{"formula": "Ag2PbCl4", "sg": "No. 12", "xc": "r²SCAN+rVV10", "field gradient Vzz (Ag) [×10²¹ V/m²]": 7.89, "field gradient's asymmetry (Ag)": 0.41, "field gradient Vzz (Pb) [×10²¹ V/m²]": 10.1, "field gradient's asymmetry (Pb)": 0.58}
{"formula": "Ag5Al3", "sg": "No. 2", "xc": "r²SCAN", "formation energy [eV/atom]": -0.03}
{"formula": "LaIrH6", "sg": "No. 166", "case": "-1.2% (11-20) biaxial strain", "xc": "vdW-DF3-opt1", "calculated smallest direct gap [eV]": 2.730}
{"formula": "AgCd2InS4", "sg": "No. 121", "case": "negative charge carriers (e⁻)", "xc": "r²SCAN + spin-orbit coupling", "Seebeck coefficient at 900 K (doping 1e+18 per cm³) [μV/K]": -402, "Seebeck coefficient at 900 K (doping 1e+19 per cm³) [μV/K]": -215, "Seebeck coefficient at 900 K (doping 1e+20 per cm³) [μV/K]": -79}
{"formula": "orthorhombic GeAsSe (001)/cubic Bi12GeO20 (100) stack", "xc": "r²SCAN+rVV10 with HSE06 band edges", "valence offset (film less substrate) [eV]": 0.394, "conduction offset (film less substrate) [eV]": -0.699}
{"formula": "La2ScZn", "sg": "No. 99", "xc": "N12", "density of states within about 0.2 eV of the Fermi level [states/eV per atom]": 1.414, "mean Fermi velocity [10⁵ m/s]": 2.388, "Drude plasma energy (mean over directions) [eV]": 3.535, "Drude plasma energy (in the basal plane) [eV]": 3.785, "Drude plasma energy (along c) [eV]": 2.974, "resistivity times mean free path, ρλ (mean over directions) [10⁻¹⁶ Ω m²]": 12.59}
{"formula": "Ce5Tl3", "sg": "No. 140", "xc": "r²SCAN", "nearest neighbours (Ce–Ce) [Å]": 3.08, "nearest neighbours (Tl–Tl) [Å]": 3.08, "nearest neighbours (Ce–Tl) [Å]": 3.27}
{"formula": "Ba3BiFe2O9", "sg": "No. 164", "xc": "r²SCAN+U", "states at the Fermi level per eV per atom of its element (Ba 5d)": 0.001, "states at the Fermi level per eV per atom of its element (Bi 6s)": 0.024, "states at the Fermi level per eV per atom of its element (Bi 6p)": 0.010, "states at the Fermi level per eV per atom of its element (Fe 3d)": 0.10, "states at the Fermi level per eV per atom of its element (O 2p)": 0.089}
{"formula": "K2Zn(H2P2O7)2·2H2O", "sg": "No. 2", "case": "Li_Zn", "xc": "r²SCAN with HSE06 band edges", "transition level above valence band (0/-1) [eV]": 2.23, "transition level below conduction band (0/-1) [eV]": 4.91}
{"formula": "Sc2Mn3Ni", "sg": "No. 194", "xc": "r²SCAN", "elastic constant (C11) [GPa]": 144, "elastic constant (C12) [GPa]": 34.1, "elastic constant (C13) [GPa]": 46.1, "elastic constant (C33) [GPa]": 191, "elastic constant (C44) [GPa]": 62.8}
{"formula": "AlCrSe3", "sg": "No. 36", "xc": "r²SCAN+rVV10", "site moments (Cr) [μB]": 2.93}
{"formula": "SiSeS", "sg": "No. 14", "case": "P_Si", "xc": "r²SCAN+rVV10 with HSE06 band edges", "emission width at 300 K (hole capture at charge 0) [eV]": 0.52}
{"formula": "orthorhombic Ca2Si", "sg": "Pnma", "case": "(100) surface, ending in Ca over Ca", "xc": "r²SCAN", "calculated gap at face [eV]": 0.35}
{"formula": "Rh2ZrSi", "sg": "Cmcm", "xc": "r²SCAN", "mean Bader charge (Rh) [e]": -1.04, "mean Bader charge (Zr) [e]": 1.74, "mean Bader charge (Si) [e]": 0.35}
{"formula": "ScHfTe4", "sg": "No. 10", "xc": "r²SCAN+rVV10", "resistivity times mean free path along worst axis [×10⁻¹⁶ Ω m²]": 45.5}
{"formula": "perovskite barium zirconium sulfide", "sg": "No. 62", "case": "V_S, Wyckoff position 4c at (0.5, 0.25, 0.56), growth conditions giving the defect its lowest formation energy", "xc": "r²SCAN+rVV10 with HSE06 band edges", "remark": "further charges may be stable", "formation energy with Fermi level in mid gap [eV]": -0.62}